Computed values

Formula  Symmetry  System  Functional  Share of the lattice thermal conductivity that is tunnelling between modes at 300 K by the Boltzmann equation in a learned potential [%]  Share of the heat-carrying phonons' scattering that is by four-phonon collisions at 300 K by the Boltzmann equation in a learned potential [%]  Free path beyond which half of the heat is carried at 300 K by the Boltzmann equation in a learned potential [nm]  Lattice thermal conductivity along a at 300 K by the Boltzmann equation in a learned potential [W/(m K)]  Lattice thermal conductivity along b at 300 K by the Boltzmann equation in a learned potential [W/(m K)]  Lattice thermal conductivity along c at 300 K by the Boltzmann equation in a learned potential [W/(m K)]
ordered ZnSe0.5S0.5  #115  temperature: 300  Boltzmann equation in PET-MAD, on a structure that the potential relaxed and DFT didn't  0.33  13.0  328.4  21.10  21.10  20.43
BeSnP2  I-42d  temperature: 300, grain: 20  Boltzmann equation in PET-MAD, on a structure that the potential relaxed and DFT didn't  0.32  7.4  395.9  34.02  34.02  30.89
Mg2Al2Ge3Te3O20  #35  temperature: 300, grain: 20  Boltzmann equation in PET-MAD, on a structure that the potential relaxed and DFT didn't  3.03  3.1  78.0  18.64  18.55  18.66
ordered Ga0.75Al0.25N  #6  temperature: 300  Boltzmann equation in PET-MAD, on a structure that the potential relaxed and DFT didn't  0.00  3.0  482.3  112.39  150.02  118.45
Li4CuZnSnSb  R3m  temperature: 300  Boltzmann equation in PET-MAD, on a structure that the potential relaxed and DFT didn't  7.19  19.6  13.0  3.33  3.33  3.38
ordered MgSe0.5S0.5  #160  temperature: 300, grain: 20  Boltzmann equation in PET-MAD, on a structure that the potential relaxed and DFT didn't  0.56  10.8  76.4  23.43  23.43  15.70
NaGeN  #186  temperature: 300  Boltzmann equation in PET-MAD, on a structure that the potential relaxed and DFT didn't  0.54  14.3  25.7  27.85  27.85  4.45
MgMoO4  #14  temperature: 300  Boltzmann equation in PET-MAD, on a structure that the potential relaxed and DFT didn't  68.90  21.6  2.1  0.88  0.79  0.92